Calculated properties

| Crystal | Symmetry | Theory | Result |
|---|---|---|---|
| orthorhombic Ta$_{2}$CN | Cmc2$_{1}$ | r2SCAN | unit-cell volume 177.5 Å³; number of formula units Z 4 |
| zinc-blende cadmium selenide | - | r2SCAN | unit cell volume (Z = 4) 230.5 Å³ |
| PtAgZn6 | P-6m2 | HSE12s+SOC | cell volume 119.0 Å³; number of formula units Z 1; volume per atom 14.88 Å³ |
| Pb4CdSeS2Te2 | C2/m | r2SCAN | unit-cell volume (40 atoms) 1157 Å³ |